PbSn4Se5 [C2/m]
functional: GGA-PBEsol
bulk modulus B_0: 55 GPa

BaMn₃P₄O₁₄ [P2₁/c]
functional: r2SCAN+U
bulk modulus B_0: 85 GPa

Bi₃Sn [R3̄m]
functional: r2SCAN+rVV10
bulk modulus B_0: 34 GPa

PtIr₂Mg₃Y₂La [Amm2]
functional: r²SCAN
bulk modulus B_0: 91 GPa

Cr3PtN [P-4m2]
functional: r²SCAN
bulk modulus B_0: 166 GPa

FeCoSn2Si2 [C2]
functional: HSE
bulk modulus B_0: 154 GPa

V5Mn4Ir [P4/mmm]
functional: r²SCAN
bulk modulus B_0: 113 GPa

GdAuPb [F-43m]
functional: r²SCAN
bulk modulus B_0: 78 GPa

antifluorite Be₂B
functional: GGA-PBEsol
bulk modulus B_0: 149 GPa
experimental value: bulk modulus 126 GPa (ceramic, ultrasonic velocity)

ordered AgIn₀.₅Al₀.₅Te₂ [I4̄]
functional: r2SCAN+rVV10
bulk modulus B_0: 47 GPa

RuLu [Pm3̄m]
functional: r²SCAN
bulk modulus B_0: 137 GPa

Pt₅Mg₂P₂ [P4/mmm]
functional: GGA-PBEsol
bulk modulus B_0: 182 GPa

BiSr [P6₃/mmc]
functional: r2SCAN+rVV10
bulk modulus B_0: 34 GPa

Al₄InAg₃Ca₂ [P4̄m2]
functional: r²SCAN
bulk modulus B_0: 67 GPa

Pd₃Rh [Cmmm]
functional: PET-OMat-S (machine-learned potential)
bulk modulus B_0: 179 GPa

Rh₆MoMg [P4/mmm]
functional: r²SCAN
bulk modulus B_0: 237 GPa

Zr₂MgSe₄ [P2/m]
functional: r²SCAN
bulk modulus B_0: 62 GPa

Ti₂MnS₄ [C2/m]
functional: r²SCAN
bulk modulus B_0: 70 GPa

ordered Mg₀.₂₅Hg₀.₇₅S₀.₅Se₀.₅ [R3m]
functional: GGA-PBEsol
bulk modulus B_0: 54 GPa

Sc3RhSi3 [Pnma]
functional: r²SCAN
bulk modulus B_0: 127 GPa

Zn₆Au₂AgHf₃ [Immm]
functional: GGA-PBEsol
bulk modulus B_0: 133 GPa

PtIrRhTi [Pmmm]
functional: r²SCAN
bulk modulus B_0: 281 GPa

W₂VYO₈ [P2/c]
functional: r2SCAN+U
bulk modulus B_0: 177 GPa

ordered MgHf₀.₅Zr₀.₅N₂ [P2/m]
functional: r²SCAN
bulk modulus B_0: 193 GPa